Computed values

r²SCAN with HSE06 band edges predicts that Be on Ge's site in ZnBeGe2N4 (I-4) (site 2b at 0 0 0.5) has a number of unpaired electrons per defect of charge 0 of 2, a number of unpaired electrons per defect of charge -1 of 1 and a number of unpaired electrons per defect of charge -2 of 0.00.